Computed values

We ran optB88-vdW on orthorhombic Ti2SiGe (space group Pmmm, orthorhombic) and found that its conventional cell volume is 62.64 Å³ and its number of formula units Z is 1.

We ran r2SCAN meta-GGA on cubic Rh3La4 (space group I-43d, cubic) and found that its unit cell volume (28 atoms) is 726.3 Å³ and its volume per atom is 25.94 Å³.

When tetragonal Cu2Zn4Ni (space group I4/mmm, tetragonal) is calculated with r2SCAN meta-GGA, the unit cell volume (Z = 2) is 187.9 Å³ and the volume per atom is 13.42 Å³.

When rhombohedral Ga2SbAs (space group R3m, rhombohedral) is calculated with GGA-PBEsol, the conventional cell volume (hexagonal axes) is 615.4 Å³ and the number of formula units Z is 6.

When monoclinic Fe3Li8N6 (space group C2/c, monoclinic) is calculated with r2SCAN meta-GGA, the unit cell volume is 656.2 Å³ and the number of atoms in the cell is 68.

When tetragonal LiSbS (space group P4/nmm, tetragonal) is calculated with r²SCAN+rVV10, the cell volume V (6 atoms) is 136.0 Å³ and the volume per atom is 22.66 Å³.

We ran r2SCAN meta-GGA on trigonal SrSi2 (space group P-3m1, trigonal) and found that its unit-cell volume is 70.39 Å³ and its number of atoms in the cell is 3.

When rhombohedral NiCoVSi3 (space group R3m, rhombohedral) is calculated with SevenNet-0 (machine-learned potential), the unit cell volume (hexagonal axes, Z = 3) is 241.0 Å³ and the volume per atom is 13.39 Å³.

We ran HSE06+D3 on Mg2Al2Se5 (space group P-3m1) and found that its unit cell volume (Z = 1) is 208.4 Å³.

When rhombohedral LaH2I (space group R-3m, rhombohedral) is calculated with r²SCAN+rVV10, the cell volume (hexagonal axes, 24 atoms) is 497.0 Å³.

When monoclinic AlGaMgSe2Te2 (space group C2, monoclinic) is calculated with PET-MAD-S 1.6 (machine-learned potential), the cell volume (14 atoms) is 406.3 Å³ and the volume per atom is 29.02 Å³.

When RuIrGa2 (space group Fm-3m) is calculated with GGA-PBEsol, the cell volume V (16 atoms) is 215.9 Å³.

When cubic RuFeTiSi (space group F-43m, cubic) is calculated with r2SCAN meta-GGA, the unit-cell volume is 197.3 Å³, the number of atoms in the cell is 16 and the volume per atom is 12.33 Å³.

When type-II clathrate Na3Si17 is calculated with SCAN, the volume of the conventional unit cell (160 atoms) is 3154 Å³.

When monoclinic MnMoSb2 (space group P21/m, monoclinic) is calculated with r²SCAN+rVV10, the unit cell volume (8 atoms) is 160.3 Å³.

When monoclinic Sr3Ge4O5Se6 (space group Cm, monoclinic) is calculated with r2SCAN meta-GGA, the conventional cell volume is 887.4 Å³ and the number of atoms in the cell is 36.

When cubic CuIrHfSc (space group F-43m, cubic) is calculated with r²SCAN+D3(BJ), the volume of the unit cell (16 atoms) is 266.9 Å³ and the volume per atom is 16.68 Å³.

When tetragonal SnInSb (space group I-4m2, tetragonal) is calculated with r²SCAN+rVV10, the cell volume V is 422.9 Å³, the number of formula units Z is 4 and the volume per atom is 35.24 Å³.

We ran PET-OMat-S (machine-learned potential) on trigonal Al3CuPt2 (space group P-3m1, trigonal) and found that its unit cell volume is 85.91 Å³, its number of formula units Z is 1 and its volume per atom is 14.32 Å³.

When hexagonal LuNaO2 (space group P63/mmc, hexagonal) is calculated with r2SCAN meta-GGA, the unit cell volume (Z = 2) is 105.8 Å³.

When monoclinic NiCuSe4 (space group P21/c, monoclinic) is calculated with r2SCAN meta-GGA, the conventional cell volume (12 atoms) is 223.4 Å³ and the volume per atom is 18.62 Å³.

When tetragonal CoSbO3 (space group P4mm, tetragonal) is calculated with rev-vdW-DF2, the unit-cell volume (5 atoms) is 62.81 Å³ and the volume per atom is 12.56 Å³.

When hexagonal Al3Hf3C5 (space group P63/mmc, hexagonal) is calculated with PET-OMAD-S (machine-learned potential), the unit-cell volume (Z = 2) is 258.5 Å³.

When tetragonal Co3Ru3MoTa (space group P-4m2, tetragonal) is calculated with PET-OMat-S (machine-learned potential), the conventional cell volume is 105.8 Å³ and the number of atoms in the cell is 8.

When trigonal LuLiSTe (space group P3m1, trigonal) is calculated with LDA+SOC, the volume of the conventional unit cell is 95.34 Å³ and the number of atoms in the cell is 4.

When cubic Zn2Ta (space group Fd-3m, cubic) is calculated with GGA-PBEsol, the cell volume is 343.6 Å³, the number of formula units Z is 8 and the volume per atom is 14.32 Å³.

We ran r²SCAN+rVV10 on TiSnPtSe6 (space group P312) and found that its unit cell volume is 218.6 Å³ and its number of atoms in the cell is 9.

When LuMnNi4 (space group F-43m) is calculated with r2SCAN meta-GGA, the conventional cell volume (24 atoms) is 316.6 Å³ and the volume per atom is 13.19 Å³.

When tetragonal Al7MgSr2 (space group P-4m2, tetragonal) is calculated with r2SCAN meta-GGA, the unit-cell volume (10 atoms) is 228.5 Å³.

When monoclinic IrBrCl2 (space group Cm, monoclinic) is calculated with r²SCAN+rVV10, the unit-cell volume is 381.6 Å³ and the number of atoms in the cell is 16.

When monoclinic Mg2PbSeTe2 (space group Cm, monoclinic) is calculated with GGA-PBEsol, the unit cell volume (Z = 2) is 409.3 Å³.

We ran DFT-LDA on hexagonal CsAs4N3O6 (space group P6/mmm, hexagonal) and found that its volume of the unit cell is 231.7 Å³ and its number of atoms in the cell is 14.